Computed values

As measured, LaPO4 (P21/c) has a band gap of 8.7 eV. RPBE predicts that monazite lanthanum(III) phosphate has a calculated direct gap Eg^dir of 4.32 eV.

HSE06 predicts that Ga2MgSiAs4 [I-42m] has a calculated direct gap Eg^dir of 1.55 eV and a calculated band gap in the presence of spin-orbit coupling of 1.48 eV.

HSE06 predicts that Pb2Cs2S3 [P21/c] has a calculated direct gap Eg^dir of 2.23 eV, a calculated band gap in the presence of spin-orbit coupling of 1.34 eV and a calculated SOC-corrected minimum direct gap of 2.00 eV.

r²SCAN gives RuK4O4 [I4/m] a calculated direct gap Eg^dir of 0.85 eV.

r²SCAN+rVV10 gives PtRb2BrCl3 [Amm2] a calculated direct gap Eg^dir of 2.06 eV and a calculated band gap in the presence of spin-orbit coupling of 1.81 eV.

HSE06 predicts that VAg3KSe4 [P-43m] has a calculated direct gap Eg^dir of 1.61 eV.

HSE06 gives La3In2Ga3O12 [Ia-3d] a calculated direct gap Eg^dir of 4.55 eV and a calculated band gap in the presence of spin-orbit coupling of 4.54 eV.

HSE06 gives GdCeS3 [Pnma] a calculated direct gap Eg^dir of 1.55 eV.

HSE06 gives ordered ZnSn0.5Si0.5N2 [Pc] a calculated direct gap Eg^dir of 3.00 eV and a calculated band gap in the presence of spin-orbit coupling of 2.92 eV.

HSE06+D3 gives CdAg2GeO4 [Pmn21] a calculated direct gap Eg^dir of 1.47 eV and a crystal density of 6.59 g/cc.

HSE06 predicts that Np2BiRb3Te6 [C2/m] has a calculated direct gap Eg^dir of 2.36 eV.

HSE06 gives La3SbN2 [Pmmn] a calculated direct gap Eg^dir of 0.22 eV, a calculated band gap in the presence of spin-orbit coupling of 0.24 eV and a calculated SOC-corrected minimum direct gap of 0.24 eV.

HSE06 gives AuPdTeO6 [C2/c] a calculated direct gap Eg^dir of 1.39 eV and a calculated band gap in the presence of spin-orbit coupling of 1.28 eV.

HSE06 predicts that NiCeBr6 [P-31m] has a calculated direct gap Eg^dir of 2.31 eV.

HSE06+D3 gives ordered In0.5Ga0.5Se0.5S0.5 [R3m] a calculated direct gap Eg^dir of 1.69 eV, a crystal density of 5.01 g/cc and a decomposition energy ΔEd (compound minus competing phases) of 42 meV atom⁻¹.

HSE06 gives ordered CuAlTe1.5Se0.5 [C2] a calculated direct gap Eg^dir of 2.05 eV, a calculated band gap in the presence of spin-orbit coupling of 1.89 eV and a calculated SOC-corrected minimum direct gap of 1.89 eV.

HSE06 gives NiBi6Ca5O12Cl6 [Amm2] a calculated direct gap Eg^dir of 3.77 eV.

HSE06 predicts that Pr2Sn2O7 (praseodymium stannate) [Fd-3m] (remark: 4f levels left out) has a calculated direct gap Eg^dir of 4.38 eV.

HSE06 gives CrFeAg2O4 [P-3m1] a calculated direct gap Eg^dir of 2.71 eV.

r²SCAN+rVV10 predicts that Rb8Sb2Se [Immm] has a calculated direct gap Eg^dir of 0.81 eV and a calculated band gap in the presence of spin-orbit coupling of 0.66 eV.

HSE06 predicts that AlAuY2O5 [P-6m2] has a calculated direct gap Eg^dir of 3.94 eV.

HSE06 gives ordered Rb0.5K0.5SbO2 [C2] a calculated direct gap Eg^dir of 3.11 eV, a calculated band gap in the presence of spin-orbit coupling of 3.10 eV and a calculated SOC-corrected minimum direct gap of 3.11 eV.

HSE06 gives SrRa2TeO6 [Fm-3m] a calculated direct gap Eg^dir of 4.97 eV, a calculated band gap in the presence of spin-orbit coupling of 4.97 eV and a calculated SOC-corrected minimum direct gap of 4.97 eV.

HSE06 predicts that La2SnI2 [P-3m1] has a calculated direct gap Eg^dir of 0.66 eV, a calculated band gap in the presence of spin-orbit coupling of 0.27 eV and a calculated SOC-corrected minimum direct gap of 0.62 eV.